First-principles data

Q: What does r²SCAN give for B migration by the interstitial mechanism in WSe2 (P63/mmc) (bulk 2H, charge +1)?
A: The barrier to migration along the (0 0 1) plane is 0.84 eV and the upper-bound migration barrier for 3D percolation is 1.80 eV.

Task: estimate the r2SCAN+U result for V(PO₄)F (011) (P-1) (O-terminated, with F and PO beneath, from the bulk band edges).
Answer: conduction band minimum below the vacuum level 6.3 eV

Q: What does HISS give for Ba₂FeTaO₆ (Fm-3m) (remark: not the ground state)?
A: The largest atomic spin magnetic moment is 4.280 Bohr magnetons.

Task: estimate the HSE06 result for Cs₂Al₂P₂S (C2/m).
Answer: lattice parameter along the a axis 13.12 Å, lattice parameter b 3.978 Å, lattice constant c 8.752 Å, ρ 3.498 g/cm^3, average nearest-neighbor distance 2.633 Å and lattice parameter β (conventional cell) 120.7 °

Q: What does HSE06 give for CsKPbF₆ (P312)?
A: The calculated VBM–CBM gap is 5.8 eV.

Task: estimate the r²SCAN result for MnPd₆Au₃ (Pbam).
Answer: atomic volume 16 Å3/atom

Q: What does r²SCAN give for Y₂Cr₄Ga₃C₃ (C2/c)?
A: The elastic stiffness C11 is 273 GPa, the elastic stiffness C12 is 59.8 GPa, the elastic stiffness C13 is 61.0 GPa, the elastic stiffness C22 is 271 GPa, the elastic stiffness C23 is 64.7 GPa and the elastic stiffness C33 is 235 GPa.

Task: estimate the r2SCAN+rVV10 result for tetragonal Rb₂TeBr₆.
Answer: average QTAIM charge of Rb 0.87 e, average QTAIM charge of Te 1.42 e and average QTAIM charge of Br -0.53 e

Q: What does dielectric-dependent PBE0 give for the interface between Ca₀.₈Al₀.₂O₁.₁ and gallium nitride (remark: a learned potential made the glass)?
A: The calculated insulator bandgap Eg is 5.477 eV.

Task: estimate the PET-MAD-S 1.6 (machine-learned potential) result for SrBi₂O₆ (P-31m) (+4.5% biaxial strain in the (10-10) plane).
Answer: lowest zone-centre optic mode frequency (negative when imaginary) 76.27 cm-1

Task: estimate the r2SCAN + spin-orbit coupling result for ZnIn2CrF6 (I4/mmm).
Answer: orbital moment μL of Cr for spins parallel to the c axis -0.035 Bohr magnetons and chromium orbital moment m_orb for S ∥ a -0.013 Bohr magnetons

Task: estimate the r2SCAN+rVV10 result for La₄AlTe₃ (P2/c).
Answer: plasma energy ħω_p 2.40 eV, vF,rms 4.41 ×10⁵ m/s, ρλ 38.7 ×10⁻¹⁶ Ω m², minimum plasma energy ħω_p 2.27 eV, highest plasma frequency ωp in any direction 2.54 eV and ρ × λ (best axis) 34.7 ×10⁻¹⁶ Ω m²

Q: What does TASK give for AgGaGeSe₄ (I-4)?
A: The calculated difference between the minimum direct gap and the fundamental gap with the TASK functional is 0.02 eV.

Q: What does r2SCAN+D3(BJ)-ATM give for Al₄TeS₃ (Cm) (remark: doubtful)?
A: The electron effective mass is 0.61 m_0.

Task: estimate the r2SCAN+U and HSE06 result for MnSb3(PO4)6 (P1) (remark: signs depend on the cell's orientation).
Answer: piezoelectric matrix element e31 (stress-charge form) 0.00 C m⁻², piezoelectric matrix element e32 (stress-charge form) -0.01 C m⁻², piezoelectric matrix element e33 (stress-charge form) -0.05 C m⁻², piezoelectric matrix element e34 (stress-charge form) -0.07 C m⁻², piezoelectric matrix element e35 (stress-charge form) 0.03 C m⁻² and piezoelectric matrix element e36 (stress-charge form) 0.02 C m⁻²

Q: What does r²SCAN give for Ga₃B₅N₇As (R3m)?
A: The density of electronic states g(E) within roughly 0.4 eV on either side of the Fermi level is 0.059 states/eV per atom.

Task: estimate the r²SCAN result for TiTaFe₂Ir₂Al₂ (P-4m2).
Answer: plasma energy ħω_p 2.99 eV, vF,rms 4.39 ×10⁵ m/s, ρλ 24.6 ×10⁻¹⁶ Ω m², minimum plasma energy ħω_p 0.65 eV, highest plasma frequency ωp in any direction 3.63 eV and ρ × λ (best axis) 16.7 ×10⁻¹⁶ Ω m²

Q: What does SevenNet-0 (machine-learned potential) give for Tl₂Cu₂ZrSe₄ (C2/m)?
A: The B0 is 20 GPa.

Q: What does PET-OMAD-S (machine-learned potential) give for MgAgCl₃ (P2₁/m)?
A: The atomic volume is 23 Å3/atom.

Q: What does r2SCAN+rVV10 give for CsPrS2 (R-3m)?
A: The elastic stiffness C11 is 79.9 GPa, the elastic stiffness C12 is 23.3 GPa, the elastic stiffness C13 is 26.0 GPa, the elastic stiffness C33 is 78.4 GPa, the elastic stiffness C44 is 25.0 GPa and the elastic stiffness C14 is 9.9 GPa.

Q: What does r2SCAN+rVV10 give for SrCaRhGa (R3m)?
A: The layer exfoliation energy is 44.6 meV Å⁻², the E_exf per atom is 174 meV/atom, the monolayer density of states at the Fermi level is 0.60 per eV per atom, the vacuum level shift ΔE_vac across the layer is 0.31 eV and the monolayer thickness t (top to bottom atomic plane) is 3.80 Å.

Task: estimate the r²SCAN result for Lu(SeO₃)Cl (Pnma).
Answer: me* (DOS) 11 m_0, Nc at 300 K 9.3e+20 cm⁻³, energy of the next conduction band above the lowest one 0.00 eV, hole effective mass mp* 3.3 m_0, valence band DOS mass 6.8 m_0 and valence band effective density of states Nv at 300 K 4.5e+20 cm⁻³

Q: What does r2SCAN+U give for SrNi₄O₈ (R-3m)?
A: The B0 is 102 GPa.

Q: What does HSE06 give for Nb₃V₂Cr (Cmmm) (+1.2% biaxial strain in the (001) plane)?
A: The lowest zone-centre optic mode frequency (negative when imaginary) is 111.4 cm-1.